{"formula": "Co1 Cu3", "sg": "Fm3̄m, no. 225", "xc": "SevenNet-l3i5 (machine-learned potential)", "remark": "not the ground state", "volume of the conventional unit cell (Z = 4) [Å³]": 183.9}
{"formula": "Cu1 Si1 Y1", "sg": "P6₃/mmc, no. 194", "xc": "r²SCAN", "unit cell volume (6 atoms) [Å³]": 111.7}
{"formula": "Ba3Sr5", "sg": "I4/mmm", "xc": "r²SCAN", "volume of the unit cell (16 atoms) [Å³]": 968.5, "volume per atom [Å³]": 60.53}
{"formula": "Ba1 Ge1 Rh1 Sr1", "sg": "R3m, no. 160", "xc": "r2SCAN+SOC", "volume of the unit cell (hexagonal axes) [Å³]": 423.0, "number of atoms in the cell": 12}
{"formula": "Pb2SSe", "sg": "P4/mmm", "xc": "optB88-vdW", "conventional cell volume [Å³]": 117.4, "number of formula units Z": 1, "volume per atom [Å³]": 29.35}
{"formula": "Ni3 Pd1 Pt2", "sg": "P3m1, no. 156", "xc": "r²SCAN", "conventional cell volume [Å³]": 79.71, "number of atoms in the cell": 6}
{"formula": "Hf1 V4 W1", "sg": "F4̄3m, no. 216", "xc": "r²SCAN", "unit cell volume [Å³]": 359.8, "number of formula units Z": 4}
{"formula": "MgPd5Al4", "sg": "P4/mmm", "xc": "PET-MAD-S 1.6 (machine-learned potential)", "unit cell volume (10 atoms) [Å³]": 145.7, "volume per atom [Å³]": 14.57}
{"formula": "Cl5 O1 Rb2 W1", "sg": "I4mm, no. 107", "xc": "MACE-MPA-0 (machine-learned potential)", "cell volume [Å³]": 540.8, "number of atoms in the cell": 18}
{"formula": "Ge7 O32 Si1 Zr8", "sg": "I4̄, no. 82", "xc": "HSE", "unit cell volume (96 atoms) [Å³]": 990.7, "volume per atom [Å³]": 10.32}
{"formula": "Ca2Bi2O2Se3", "sg": "C2/m", "xc": "r²SCAN", "cell volume V (Z = 2) [Å³]": 415.3}
{"formula": "B4 Fe3 Gd1 O12", "sg": "R32, no. 155", "xc": "HSEsol", "volume of the unit cell (hexagonal axes) [Å³]": 587.4, "number of atoms in the cell": 60, "volume per atom [Å³]": 9.790}